Simulation summary

Calculations on Ca2CuWO6 in P21/c, monoclinic with r2SCAN meta-GGA yield an electron band mass of 1.30 m₀.
With r2SCAN+rVV10, we obtain for TlIrH2Cl8 in P-1, triclinic an electron band mass of 3.00 m₀.
Calculations on C13H16ClNOS in P-1, triclinic with r2SCAN+rVV10 yield an electron band mass of 15.00 m₀.
Calculations on RbHoCdBr6 in P-31c, trigonal with r2SCAN+rVV10 yield an electron band mass of 0.86 m₀.
With DFT (PBEsol), we obtain for ZnSiN2 in R3m, rhombohedral an electron band mass of 0.22 m₀.
Calculations on Sb4SSeTe4 in Cm, monoclinic with rVV10 (remark: doubtful: the gap is so narrow that the bands may be inverted) yield an electron band mass of 0.21 m₀.
Calculations on CsAcO2 in P63/mmc, hexagonal with r2SCAN meta-GGA yield an electron band mass of 0.59 m₀.
With r2SCAN+rVV10, we obtain for Sr2HfCl8 in C2/m an electron band mass of 4.50 m₀.
With TASK, we obtain for SrB2PtO6 in R-3 an electron band mass of 2.37 m₀.
With r2SCAN+rVV10, we obtain for C10H12ClN3O3S in Cc, monoclinic an electron band mass of 9.80 m₀.
Calculations on NaC9H7O7 in P-1, triclinic (uniaxial strain ∥ [001]: -1.5%, transverse dimensions constant) with DFT-LDA (remark: doubtful) yield an electron band mass of 8.62 m₀.
With r2SCAN+U, we obtain for CaNiVO(PO4)2 in Pnma an electron band mass of 12.00 m₀.
With DFT (PBEsol), we obtain for CsLiS in R-3m, rhombohedral an electron band mass of 0.41 m₀.
With r2SCAN+rVV10, we obtain for Mg2LaTaO6 in R-3, rhombohedral (remark: doubtful) an electron band mass of 1.13 m₀.
With r2SCAN+rVV10, we obtain for LiScPaSe4 in Imma an electron band mass of 0.97 m₀.
Calculations on Pm3MgAlS7 in P63, hexagonal with r2SCAN meta-GGA yield an electron band mass of 1.80 m₀.